Calculated properties

formula  space group  case  theory  remark  result
monoclinic MgBe<sub>2</sub>Se<sub>3</sub>  Cc, No. 9  (010) surface, 11.5 Å thin film  PBEsol  -  specific surface energy 0.53 J/m²
tetragonal MgCdPb<sub>2</sub>As<sub>4</sub>  I-4, No. 82  lattice fixed to that of MgCdPb<sub>2</sub>P<sub>4</sub>  r²SCAN  doubtful: the gap is so narrow that the bands may be crossed or inverted  computed E<sub>gap</sub> 0.07 eV
orthorhombic CaIr<sub>2</sub>Ga<sub>3</sub>  Cmcm, No. 63  -  r²SCAN  metallic, and in good metals electrons carry most of the heat  Pugh's ductility index (B/G) 2.25; longitudinal acoustic velocity 4.15 km s⁻¹; sound velocity v<sub>T</sub> (shear mode) 2.19 km s⁻¹; mean acoustic wave velocity 2.45 km s⁻¹; θ<sub>D</sub> 279 K; minimal lattice thermal conductivity (k<sub>min</sub>) 0.70 W/(m·K)
tetragonal Pd<sub>8</sub>In<sub>2</sub>Se  P4/mmm, No. 123  (101) surface, top layer Pd, then Pd  r²SCAN  -  work function Φ 4.54 eV
β-Ga<sub>2</sub>O<sub>3</sub>  C2/m, No. 12  N–N defect pair (N<sub>O</sub>–N<sub>O</sub>)  r²SCAN  -  metastable E(1+/2+) - E<sub>VBM</sub> 1.50 eV; metastable E(0/1+) - E<sub>VBM</sub> 0.47 eV; metastable E(2−/1−) - E<sub>VBM</sub> 2.34 eV
triclinic RbReH<sub>2</sub>Cl<sub>8</sub>  P-1, No. 2  -  r2SCAN+rVV10  -  E<sub>hull</sub> 30 meV per atom; E<sub>coh</sub> 3.04 eV per atom; theoretical density 3.07 g/cm3; formation enthalpy with spin-orbit coupling -1.043 eV per atom
monoclinic Na<sub>2</sub>BrF<sub>8</sub>  C2/m, No. 12  -  r²SCAN  -  E<sub>hull</sub> 35 meV per atom; E<sub>coh</sub> 2.55 eV per atom; theoretical density 3.00 g/cm3
I41/amd Sn(100) on R-3m GeSb2Te4(0001)  -  -  r2SCAN+rVV10  this method failed a lab check: work of separation  work of separation W<sub>sep</sub> 0.44 J/m²
CuBC4N4  P-43m  -0.8% biaxial strain in the (001) plane  PBEsol  -  static dielectric constant κ 3.4
orthorhombic Hf<sub>2</sub>PdSi<sub>2</sub>  Immm, No. 71  -  HSE06  -  softest optical mode frequency at q = 0 (negative if unstable) 121.6 cm-1
hexagonal Li<sub>2</sub>Ba<sub>2</sub>SbAs  P-6m2, No. 187  electron trapped by its own lattice distortion  r2SCAN+rVV10  no self-trapped carrier was found  stabilisation energy of the self-trapped state 0.00 eV
Ag2In2SiSe6  Cc  -  r2SCAN+rVV10  -  ΔH<sub>f</sub> -0.52 eV per atom